Simulation summary

Calculations on TaK2CsTe4 in Pnma, no. 62 with r²SCAN+rVV10 yield a volume of the conventional unit cell of 1306 Å³, a number of atoms in the cell of 32 and a volume per atom of 40.81 Å³.

Calculations on wurtzite HgS in P63mc with Stillinger-Weber (force field) yield a volume of the conventional unit cell of 100.5 Å³ and a number of atoms in the cell of 4.

With rVV10, we obtain for SbBiTeSe2 in Cm, no. 8 a volume of the conventional unit cell of 628.2 Å³, a number of formula units Z of 4 and a volume per atom of 31.41 Å³.

Calculations on Pb3Zn2Te5 in I-4m2 with DFT (PBEsol) yield a volume of the conventional unit cell (Z = 2) of 752.9 Å³.

With DFT (r2SCAN), we obtain for Hg4SO4 in Cccm a volume of the conventional unit cell of 878.4 Å³ and a number of atoms in the cell of 36.

Calculations on Ga2HfTe4 in R-3m with DFT (r2SCAN) yield a volume of the conventional unit cell (hexagonal axes, Z = 3) of 685.2 Å³.

Calculations on NbTa2TiC4 in P4/mmm, no. 123 with mBEEF yield a volume of the conventional unit cell of 85.91 Å³ and a number of atoms in the cell of 8.

With DFT (r2SCAN), we obtain for Si5C in P-6m2 a volume of the conventional unit cell (Z = 2) of 200.4 Å³ and a volume per atom of 16.70 Å³.